Computed values

TM gives Al3NPAs (P3m1, no. 156) (biaxial ε∥ = +1%, (11-20) plane) a volume of 17.6 Å³ per atom.
r2SCAN shifted to the HSE06 gap + SOC predicts that Y2LaK3Te6 (C2/m, no. 12) has a calculated onset above band gap of 0.83 eV, an onset of direct absorption at 10 per μm of 2.77 eV, a direct absorption at 589 nm of 0.00 per μm and an efficiency of an ideal solar cell 0.5 μm thick by direct absorption of 6.9 %.
r2SCAN gives A15 AuZr3 a shear modulus of 56 GPa and a Young's modulus of 145 GPa.
MS-PBEl predicts that InNi2Mg (P4/mmm, no. 123) has a volume of 14.5 Å³ per atom.
r2SCAN+rVV10 shifted to the HSE06 gap predicts that CuN2F2 (C2/m, no. 12) has a refractive index at 589 nm (nearly perpendicular to the bc plane) of 1.44, a refractive index at 589 nm (along b) of 1.50 and a refractive index at 589 nm (at 9° from c) of 1.52.
r2SCAN+rVV10 predicts that C3H5Cl3MnN2 (C2/c, no. 15) has an electrons per atom (filled shells, Mn 3d) of 5.2, a band centre from the valence band top (filled shells, Mn 3d) of -2.05 eV, an electrons per atom (filled shells, C 2p) of 2.8, a band centre from the valence band top (filled shells, C 2p) of -6.11 eV, an electrons per atom (filled shells, N 2p) of 3.3 and a band centre from the valence band top (filled shells, N 2p) of -7.81 eV.
r2SCAN predicts that InNiCo2C (P4/mmm, no. 123) has a states at the Fermi level of 0.55 per eV per atom.
PBEsol gives strontium digermanide (SrGe2) (R-3m, no. 166) (remark: doubtful) a phonon-limited resistivity at 300 K of 37.3 μΩ cm.
r2SCAN+rVV10 gives NbTi3Se8 (R-3m, no. 166) a quadrupole coupling size (Nb) of 43.3 MHz and a highest NQR line (Nb) of 7.22 MHz.
r2SCAN + SOC predicts that CdHgO2 (R-3m, no. 166) (remark: The undoped crystal's own electrons and holes change the coefficient by 10 μV/K or more up to 10¹⁹ per cm³ at 900 K, and the second set's often at heavier doping and lower temperature too. Those values hang on the gap, and on giving electrons and holes the same relaxation time. r2SCAN usually makes a gap too narrow. HSE06 gives these bands a gap of 1.96 eV) has a undoped conductivity over relaxation time (600 K) of 0.0012 ×10¹⁸ per Ω m s and a undoped conductivity over relaxation time (900 K) of 0.046 ×10¹⁸ per Ω m s.
r2SCAN+rVV10 shifted to the HSE06 gap predicts that C10H12O3N2 (P1) has a refractive index at 589 nm (at 22° from c) of 1.53, a refractive index at 589 nm (at 45° from a) of 1.63 and a refractive index at 589 nm (at 35° from b) of 1.68.
HSE06 predicts that Ag7InF12 (R-3) has a calculated gap of one spin of 2.98 eV.
r2SCAN predicts that monoclinic Gd2O3 (C2/m) has a rms displacement along one axis at 0 K (Gd) of 0.031 Å and a rms displacement along one axis at 0 K (O) of 0.058 Å.
r2SCAN+U+rVV10 predicts that vanadium tetrafluoride (VF4) (Pmna, no. 53) has a magnetic moment of 0.00 μB per atom.
PET-OMat-S (machine-learned potential) gives RuCo (Pmma) a shear modulus (Hill average) of 126.0 GPa, a Young's modulus (Hill average) of 319.4 GPa, a Poisson's ratio (Hill average) of 0.268, a longitudinal speed of sound in a polycrystal of 6.020 km/s, a transverse speed of sound in a polycrystal of 3.389 km/s and an elastic Debye temperature of 488.8 K.
r2SCAN predicts that a (10-14)-oriented PaLaC2 surface (R-3m, no. 166) (remark: on (10−14), next to C, La and Pa, at a higher saddle than the lowest, with the bond at 1.19 Å) has a transition-state energy for splitting N2 in r2SCAN of 0.32 eV.
r2SCAN with HSE06 band edges predicts that a Na_Sr center in SrLi2GeS4 (I-42m, no. 121) has a transition level above valence band (0/-1) of 0.41 eV and a transition level below conduction band (0/-1) of 2.83 eV.
HSE06 + SOC gives p-type transport in PtCa6O8 (Fm-3m, no. 225) a Seebeck coefficient at 600 K (doping 1e+18 per cm³) of 773 μV/K, a Seebeck coefficient at 600 K (doping 1e+19 per cm³) of 575 μV/K, a Seebeck coefficient at 600 K (doping 1e+20 per cm³) of 376 μV/K and a Seebeck coefficient at 600 K (doping 1e+21 per cm³) of 174 μV/K.
r2SCAN + SOC gives C14H13NO4 (Pc) a valence spin splitting of 0.00 meV and a conduction spin splitting of 0.00 meV.
HSE06 gives AlAsS2 (P2/c, no. 13) (P = 6 GPa) a density of states within about 0.2 eV of the Fermi level of 0.111 states/eV per atom.
r2SCAN gives lithium trititanate (Li2Ti3O7) (P2_1/m, no. 11) (at T = 300 K) a lattice thermal conductivity (a) of 2.6 W/(m K), a lattice thermal conductivity (b) of 6.8 W/(m K) and a lattice thermal conductivity (c) of 5.0 W/(m K).
r2SCAN gives Rh6Ge2Si (P-62m, no. 189) a states at the Fermi level of 0.81 per eV per atom.
r2SCAN+SOC gives SnAuZrHf5 (Pmm2, no. 25) a density of states within about 0.4 eV of the Fermi level of 0.769 states/eV per atom.
r2SCAN gives Zr4CSb2N (P-3m1, no. 164) an absorption of a small sphere in water (400 to 700 nm) of 16 μm²/μm³ and an absorption of a small sphere in water (700 to 1350 nm) of 5.3 μm²/μm³.
r2SCAN predicts that ScAg4 on AlGaN2(0001) has an interface energy of 0.39 J/m².
PBEsol gives a Mg_Zn center in ZnAu3Y4 (P4/mmm, no. 123) (1 out of 4) a substitution energy of 0.65 eV.
r2SCAN gives hafnium titanate (HfTiO4) (P2/c, no. 13) an electrons per atom (filled shells, Hf 5d) of 1.6, a band centre from the valence band top (filled shells, Hf 5d) of -3.40 eV, an electrons per atom (filled shells, Ti 3d) of 1.9, a band centre from the valence band top (filled shells, Ti 3d) of -3.15 eV, an electrons per atom (filled shells, O 2p) of 4.9 and a band centre from the valence band top (filled shells, O 2p) of -2.39 eV.
PET-OMat-S (machine-learned potential) gives ZnCaBaSb2 (Cmc2_1, no. 36) a shear modulus (Hill average) of 21.01 GPa, a Young's modulus (Hill average) of 52.20 GPa, a Poisson's ratio (Hill average) of 0.242, a longitudinal speed of sound in a polycrystal of 3.506 km/s, a transverse speed of sound in a polycrystal of 2.046 km/s and an elastic Debye temperature of 212.4 K.
PBEsol predicts that Be2Ge2P3Bi (C2) has a lowest optical phonon at the zone centre (negative if imaginary) of 86.36 cm⁻¹.
r2SCAN+U predicts that FeCaTl2F6 (I4/mmm, no. 139) has a sizes of spin moments (with spin-orbit coupling, Fe) of 3.46 μB and a net spin moment (with spin-orbit coupling) of 4.00 μB per formula unit.
r2SCAN gives HfCu2Cs2S4 (C2/m, no. 12) an electron density of states mass of 0.79 m_e, an effective density of conduction states at 300 K of 1.8e+19 per cm³, a distance to the next conduction band of 1.37 eV, a hole mass of 0.94 m_e, a hole density of states mass of 2.4 m_e and an effective density of valence states at 300 K of 9.2e+19 per cm³.
r2SCAN+rVV10 gives Ba2OSe (Pnma) (remark: without LO-TO splitting) a highest zone-center phonon of 410 cm⁻¹.